{"formula": "ordered Sn0.25Ge0.75", "sg": "P-4m2, tetragonal", "xc": "r2SCAN meta-GGA", "linear thermal expansion coefficient α_a at 300 K [ppm/K]": 7.1, "coefficient of linear thermal expansion (CLTE) parallel to b at 300 K [ppm/K]": 7.1, "linear thermal expansion coefficient along the c axis at 300 K [ppm/K]": 6.3}
{"formula": "Ge3 La2 Ni1 Rh4", "sg": "P-4m2, tetragonal", "xc": "r2SCAN meta-GGA", "V_zz at the La nucleus [×10²¹ V/m²]": 1.56, "electric field gradient asymmetry η at the lanthanum nucleus": 0.37, "La quadrupolar coupling constant C_Q (absolute value) [MHz]": 7.75, "highest pure quadrupole resonance frequency of lanthanum [MHz]": 1.64, "V_zz at the Ni nucleus [×10²¹ V/m²]": 0.26, "electric field gradient asymmetry η at the nickel nucleus": 0.00}
{"formula": "ordered Cd0.5Hg0.5Te", "sg": "I-42d, tetragonal", "xc": "HSE06 hybrid DFT", "theoretical band gap [eV]": 0.69}
{"formula": "monoclinic zirconia", "case": "(Si_Zr + Sc_Zr) complex", "xc": "HSE06 hybrid DFT", "acceptor level (0/-1) above E_v [eV]": 0.87, "acceptor level (0/-1) below E_c [eV]": 4.33}
{"formula": "Cu2 Rb1 Ta1 Te4", "sg": "Ama2, orthorhombic", "xc": "r²SCAN+rVV10", "degree of flatness of the equilibrium particle shape": 1.98, "area fraction of the dominant facet family in the Wulff shape [%]": 38, "area-averaged γ of the equilibrium crystal shape (ECS) [J/m2]": 0.34, "energy of formation of a 5 nm nanocrystal [eV atom⁻¹]": -0.430}
{"formula": "K2Co(SeO4)2·2H2O", "sg": "P-1, triclinic", "xc": "r²SCAN+U", "remark": "without LO-TO splitting", "top zone-centre optical mode [cm^-1]": 3565}
{"formula": "La3 Mg1 S1", "sg": "Pmmm, orthorhombic", "xc": "DFT (PBEsol)", "bulk modulus K [GPa]": 32}
{"formula": "Ca6 Te5", "sg": "C2/m, monoclinic", "case": "at T = 600 K", "xc": "r²SCAN+rVV10", "lattice heat conductivity [W/m·K]": 2.2, "lattice thermal conductivity κ_l in the absence of isotopic disorder [W/m·K]": 2.2, "lattice thermal conductivity κ_L for 100 nm grains [W/m·K]": 1.6, "phonon thermal diffusivity D_ph [mm²/s]": 1.8, "C_V [MJ/(m³ K)]": 1.22, "anharmonic phonon line width in % of frequency (heat-capacity-weighted average)": 3.8}
{"formula": "Ag2 Bi1 Mg2", "sg": "P4/mbm, tetragonal", "xc": "r2SCAN meta-GGA", "N(E_F) with SOC [per eV per atom]": 0.46}
{"formula": "barium hydroxide iodide (Ba(OH)I)", "sg": "Pnma, orthorhombic", "xc": "r²SCAN+rVV10", "ω_max [cm^-1]": 3762, "highest zone-centre LO frequency [cm^-1]": 3762, "arithmetic mean of the phonon frequencies [cm^-1]": 498, "Debye characteristic temperature from the first moment of the phonon spectrum [K]": 956, "max. phononic bandgap width [cm^-1]": 3204, "zero-point vibrational energy [meV/atom]": 92.6}
{"formula": "Cs1 F10 La3", "sg": "Fm-3m, cubic", "xc": "r²SCAN + spin-orbit coupling", "SOC-induced valence-band spin splitting [meV]": 0.00, "VB spin-splitting coefficient α [eV Å]": 0.00, "conduction band spin-splitting energy [meV]": 0.00, "SOC-induced spin-splitting parameter α (conduction band) [eV Å]": 0.00}
{"formula": "GaBAsSb", "sg": "I212121", "xc": "DFT (PBEsol)", "orientationally averaged effective hole mass (harmonic average) [mₑ]": 0.143, "G_Hill [GPa]": 58.27, "aggregate Young's modulus Y (VRH) [GPa]": 141.9, "highest phonon frequency at q = 0 for the cell used in the calculation [cm^-1]": 571.8, "Poisson's ratio (Voigt–Reuss–Hill average)": 0.217, "H_V (empirical estimate) [GPa]": 8.799}